Computed values

Q: What does DFT-r2SCAN give for MAX-phase Ta2GaC?
A: The phonon-limited resistivity at 300 K along the best direction in r2SCAN is 14.69 μΩ cm, the ratio of the highest to the lowest resistivity by direction in r2SCAN is 3.54, the phonon-limited resistivity at 77 K by Ziman's formula in r2SCAN is 2.91 μΩ cm, the rise of the phonon-limited resistivity with temperature at 300 K in r2SCAN is 0.389 % per K, the Drude lifetime of the electrons at 300 K in r2SCAN is 10.0 fs and the plasma energy in r2SCAN is 5.02 eV.